tetragonal Cu2MoSe4 (space group No. 121)
functional: r2SCAN+rVV10
molar heat capacity at constant volume at 50 K: 56.7 J/(mol K)
molar heat capacity at constant volume at 100 K: 110.6 J/(mol K)
molar heat capacity at constant volume at 200 K: 151.2 J/(mol K)
molar heat capacity at constant volume at 298 K: 163.1 J/(mol K)
molar heat capacity at constant volume at 600 K: 171.5 J/(mol K)
molar heat capacity at constant volume at 1000 K: 173.6 J/(mol K)

orthorhombic GdFeB4 (space group No. 55)
functional: PBEsol+DMFT at 600 K with a fixed double counting
proportion of states on the magnetic ions at the poorer edge of the DMFT band gap, defined as 0 if the gap is absent or set by a broad band: 0.00 %
electronic heat capacity coefficient by DMFT: 10.26 mJ/(mol K²)

rhombohedral CuPSe3 (space group No. 148)
functional: r2SCAN+rVV10
E_hull: 5 meV atom⁻¹
cohesive energy (E_coh): 3.28 eV atom⁻¹
D(E_F): 0.53 per eV per atom
band value of the electronic specific heat coefficient: 6.25 mJ/(mol K²)
density: 5.07 g/cm³

orthorhombic Ca2MgRu2 (space group No. 71)
functional: DFT (r2SCAN)
E_hull: 68 meV atom⁻¹
cohesive energy (E_coh): 3.67 eV atom⁻¹
D(E_F): 0.32 per eV per atom
band value of the electronic specific heat coefficient: 3.75 mJ/(mol K²)
density: 4.66 g/cm³

orthorhombic LaRhPd4 (space group No. 65)
functional: DFT (r2SCAN)
E_hull: 51 meV atom⁻¹
cohesive energy (E_coh): 4.82 eV atom⁻¹
D(E_F): 0.79 per eV per atom
band value of the electronic specific heat coefficient: 11.10 mJ/(mol K²)
density: 10.17 g/cm³

orthorhombic Ti3TaC4 (space group No. 65)
functional: DFT (r2SCAN)
E_hull: 3 meV atom⁻¹
cohesive energy (E_coh): 7.52 eV atom⁻¹
D(E_F): 0.21 per eV per atom
band value of the electronic specific heat coefficient: 4.00 mJ/(mol K²)
density: 7.44 g/cm³
ΔH_f (incl. SOC): -0.961 eV atom⁻¹

Zr2FeAu (space group P4/mmm)
functional: DFT (r2SCAN)
E_hull: 74 meV atom⁻¹
cohesive energy (E_coh): 5.19 eV atom⁻¹
D(E_F): 0.74 per eV per atom
band value of the electronic specific heat coefficient: 7.00 mJ/(mol K²)
density: 9.82 g/cm³
ΔH_f (incl. SOC): -0.339 eV atom⁻¹

YFe4Si6 (space group I-42m)
functional: DFT (r2SCAN)
E_hull: 115 meV atom⁻¹
cohesive energy (E_coh): 4.92 eV atom⁻¹
D(E_F): 0.04 per eV per atom
band value of the electronic specific heat coefficient: 0.9 mJ/(mol K²)
density: 5.29 g/cm³

hexagonal HfV4S8 (space group No. 194)
functional: DFT (r2SCAN)
entropy of lattice vibrations at 50 K: 17 J/(mol K)
entropy of lattice vibrations at 100 K: 69 J/(mol K)
entropy of lattice vibrations at 200 K: 196 J/(mol K)
entropy of lattice vibrations at 298 K: 300 J/(mol K)
entropy of lattice vibrations at 600 K: 510 J/(mol K)
entropy of lattice vibrations at 1000 K: 671 J/(mol K)

tetragonal SrNiGaGe2 (space group No. 119)
functional: DFT (r2SCAN)
E_hull: 95 meV atom⁻¹
cohesive energy (E_coh): 3.83 eV atom⁻¹
D(E_F): 0.31 per eV per atom
band value of the electronic specific heat coefficient: 3.65 mJ/(mol K²)
density: 6.37 g/cm³

monoclinic SrAu2Sb2 (space group No. 11)
functional: r2SCAN+rVV10
E_hull: 43 meV atom⁻¹
cohesive energy (E_coh): 3.61 eV atom⁻¹
D(E_F): 0.26 per eV per atom
band value of the electronic specific heat coefficient: 3.10 mJ/(mol K²)
density: 9.49 g/cm³
ΔH_f (incl. SOC): -0.580 eV atom⁻¹

tetragonal MnCo2NiN (space group No. 123)
functional: DFT (r2SCAN)
E_hull: 135 meV atom⁻¹
cohesive energy (E_coh): 4.54 eV atom⁻¹
D(E_F): 0.57 per eV per atom
band value of the electronic specific heat coefficient: 6.65 mJ/(mol K²)
density: 7.68 g/cm³

tetragonal Sc3PdAl2 (space group No. 123)
functional: DFT (r2SCAN)
E_hull: 22 meV atom⁻¹
cohesive energy (E_coh): 4.52 eV atom⁻¹
D(E_F): 0.41 per eV per atom
band value of the electronic specific heat coefficient: 5.76 mJ/(mol K²)
density: 4.35 g/cm³

WO3 (space group P-421c)
functional: a learned potential, harmonic, on a structure that the potential relaxed and DFT didn't
upper-to-lower edge frequency ratio of the lowest phonon band gap (machine-learning potential, 1 if no gap): 1.48
MLIP zero-point energy E_ZPE: 76.7 meV atom⁻¹
S_vib (298 K, MLIP): 74.4 J/(mol K)
expt.: WO3 (monoclinic, P21/c): standard entropy = 18.14 cal/(mol K) (298 K)

Ca5Zn4In (space group P4/mmm)
functional: DFT (r2SCAN)
E_hull: 46 meV atom⁻¹
cohesive energy (E_coh): 2.17 eV atom⁻¹
D(E_F): 0.59 per eV per atom
band value of the electronic specific heat coefficient: 13.9 mJ/(mol K²)
density: 3.81 g/cm³

PtCo4Ni3 (space group P3m1)
functional: PBEsol+DMFT
electronic heat capacity coefficient: 111.84 mJ/(mol K²)

orthorhombic SmCo3P2 (space group No. 59)
functional: DFT (r2SCAN)
E_hull: 16 meV atom⁻¹
D(E_F): 0.48 per eV per atom
band value of the electronic specific heat coefficient: 6.78 mJ/(mol K²)
density: 8.08 g/cm³
total magnetic moment without the 4f contribution: 1.25 μB per formula unit

cubic SrAcB12 (space group No. 225)
functional: DFT (r2SCAN)
E_hull: 0.0 meV atom⁻¹
cohesive energy (E_coh): 6.26 eV atom⁻¹
D(E_F): 0.07 per eV per atom
band value of the electronic specific heat coefficient: 2.2 mJ/(mol K²)
density: 5.00 g/cm³
ΔH_f (incl. SOC): -0.571 eV atom⁻¹

tetragonal ScMg3Ni4 (space group No. 123)
functional: DFT (r2SCAN)
E_hull: 101 meV atom⁻¹
cohesive energy (E_coh): 3.66 eV atom⁻¹
D(E_F): 0.44 per eV per atom
band value of the electronic specific heat coefficient: 8.24 mJ/(mol K²)
density: 5.13 g/cm³

Ag5Te3 (space group I4/mcm)
functional: r2SCAN+rVV10
E_hull: 64 meV atom⁻¹
cohesive energy (E_coh): 2.93 eV atom⁻¹
D(E_F): 0.15 per eV per atom
band value of the electronic specific heat coefficient: 2.88 mJ/(mol K²)
density: 7.86 g/cm³
ΔH_f (incl. SOC): -0.008 eV atom⁻¹
expt.: Ag5Te3 (stützite, P6/mmm): density = 8.18 g/cm³ (calculated from cell, X-ray cell)

orthorhombic Mg8ZnIn2 (space group No. 71)
functional: DFT (r2SCAN)
E_hull: 32 meV atom⁻¹
cohesive energy (E_coh): 1.88 eV atom⁻¹
D(E_F): 0.31 per eV per atom
band value of the electronic specific heat coefficient: 8.1 mJ/(mol K²)
density: 3.38 g/cm³

RhAu6Zn12 (space group R-3m)
functional: DFT (r2SCAN)
E_hull: 91 meV atom⁻¹
cohesive energy (E_coh): 2.45 eV atom⁻¹
D(E_F): 0.19 per eV per atom
band value of the electronic specific heat coefficient: 8.6 mJ/(mol K²)
density: 11.21 g/cm³
ΔH_f (incl. SOC): -0.163 eV atom⁻¹

ScCo4Sb2 (space group P42/mnm)
functional: PBEsol+DMFT
electronic heat capacity coefficient: 56.889 mJ/(mol K²)

tetragonal HfZr2Pt4Sb4 (space group No. 121)
functional: DFT (r2SCAN)
molar heat capacity at constant volume at 50 K: 96 J/(mol K)
molar heat capacity at constant volume at 100 K: 195 J/(mol K)
molar heat capacity at constant volume at 200 K: 250 J/(mol K)
molar heat capacity at constant volume at 298 K: 263 J/(mol K)
molar heat capacity at constant volume at 600 K: 272 J/(mol K)
molar heat capacity at constant volume at 1000 K: 273 J/(mol K)